First-principles data

Compound & Space group & Method & Result & experiment \\
\hline
cubic perovskite F$_3$KNi & - & HSE06 & max abs(m) in Ni atomic spheres 1.75 μ_B & ordered moment 2.2 μB (perovskite, for Ni) \\
spinel Mn$_2$O$_4$Zn & - & HSE06 & max abs(m) in Mn atomic spheres 3.33 μ_B & - \\
cerium manganese chloride CeMnCl6 & No. 12 & HSE06 & max abs(m) in Mn atomic spheres 4.47 μ_B & - \\
MgCrO3 & P-1 & HSE06 & max abs(m) in Cr atomic spheres 1.67 μ_B & - \\
C18H20CuN2O10S2 & P-1 & HSE06 & max abs(m) in Cu atomic spheres 0.72 μ_B & - \\
AgGa$_4$Te$_7$ & Pmn2$_1$, no. 31 & HSE06 & max abs(m) in Te atomic spheres 0.17 μ_B & - \\
CaCoF4 & Cmmm & HSE06 & max abs(m) in Co atomic spheres 2.65 μ_B & - \\
Cl$_5$I$_2$Mn$_2$Rb$_3$ & I4/mmm, no. 139 & HSE06 & max abs(m) in Mn atomic spheres 4.48 μ_B & - \\
Ca2CrVO7 & Cm & HSE06 & max abs(m) in Cr atomic spheres 0.77 μ_B & - \\
Cu3P2S8 & P-3m1 & HSE06 & max abs(m) in Cu atomic spheres 0.48 μ_B; max abs(m) in S atomic spheres 0.15 μ_B & - \\
Ba$_4$Ir$_3$O$_{10}$ & Cmce, no. 64 & HSE06 & max abs(m) in Ir atomic spheres 0.54 μ_B; max abs(m) in O atomic spheres 0.13 μ_B & - \\
SrCr(PO4)2 & C2/m & HSE06 & max abs(m) in Cr atomic spheres 1.72 μ_B & - \\
CF$_2$MnO$_3$Ra & P6$_3$/m, no. 176 & HSE06 & max abs(m) in Mn atomic spheres 4.17 μ_B & - \\
O$_6$W$_2$Zn & Cc, no. 9 & HSE06 & max abs(m) in W atomic spheres 0.40 μ_B & - \\
Cl$_8$MnNaPb$_2$ & P2/m, no. 10 & HSE06 & max abs(m) in Mn atomic spheres 4.19 μ_B & - \\
SrCrF5 & P212121 & HSE06 & max abs(m) in Cr atomic spheres 2.39 μ_B & - \\
V3SeI3Br4 & P1 & HSE06 & max abs(m) in V atomic spheres 1.92 μ_B & - \\
Li4NiRhO6 & C2 & HSE06 & max abs(m) in Rh atomic spheres 0.56 μ_B; max abs(m) in O atomic spheres 0.12 μ_B & - \\
AmBaO$_4$V & I4mm, no. 107 & HSE06 & max abs(m) in Am atomic spheres 5.55 μ_B; max abs(m) in V atomic spheres 1.46 μ_B & - \\
Mo$_2$O$_{12}$P$_3$ & P1, no. 1 & HSE06 & max abs(m) in Mo atomic spheres 1.09 μ_B & - \\
O$_6$ScTiV$_2$ & R3, no. 146 & HSE06 & max abs(m) in V atomic spheres 2.03 μ_B & - \\
Cu$_3$IrLa$_6$O$_{16}$Sr$_2$ & C2/m, no. 12 & HSE06 & max abs(m) in Cu atomic spheres 0.71 μ_B; max abs(m) in Ir atomic spheres 0.52 μ_B; max abs(m) in O atomic spheres 0.11 μ_B & - \\
FrAgF5 & Immm & HSE06 & max abs(m) in Ag atomic spheres 0.29 μ_B & - \\
NbO$_4$V & I4$_1$/a, no. 88 & HSE06 & max abs(m) in V atomic spheres 1.57 μ_B & - \\